Computed values

| Crystal | Symmetry | System | Functional | Remark | Computed band gap [eV] |
|---|---|---|---|---|---|
| RbLi₃Pa₄O₁₂ | Im3̄, cubic | - | hybrid DFT (HSE06) | - | 5.11 |
| CdZn₆Te₇ | R3m, rhombohedral | - | HISS+SOC | - | 2.05 |
| MgTi₂(PO₄)₃ | R3̄c, rhombohedral | - | r2SCAN+U | - | 0.25 |
| Zr₂GaC(112̄0) surface | R3m, rhombohedral | 9.9 Å thick layer | DFT-PBEsol | - | 0.00 |
| Te₂SO₇ | Pmn2₁, orthorhombic | - | hybrid DFT (HSE06) | - | 4.98 |
| Nd₂Pd₂O₅ | P4₂/m, tetragonal | - | hybrid DFT (HSE06) | 4f levels left out | 2.94 |
| Ba₂YAlS₅ | Cmc2₁, orthorhombic | - | r2SCAN+rVV10 | - | 2.43 |
| KNaLiP₇ | P2₁2₁2₁, orthorhombic | - | hybrid DFT (HSE06) | - | 2.98 |
| Ba2H3Br | P-3m1 | - | mBEEF | - | 3.02 |
| CsMnHP₃O₁₀ | C2, monoclinic | - | hybrid DFT (HSE06) | - | 2.85 |
| CoPt2Cu3 | Pmmm | +1% biaxial strain in the (001) plane | hybrid DFT (HSE06) | - | 0.00 |
| In₂AlGaP₂Sb₂ | Pm, monoclinic | - | revTPSS | - | 0.15 |
| Y3Cu2Si4 | C2/m | - | DFT (r2SCAN) | - | 0.00 |
| Pb4MgSe5 | R-3m | - | hybrid DFT (HSE06) | - | 0.65 |
| LaCo₄Al₃ | R3̄m, rhombohedral | in the LaPt₄Al₃ lattice | DFT (LDA) | - | 0.00 |
| LuRhPo | F4̄3m, cubic | - | hybrid DFT (HSE06) | - | 0.00 |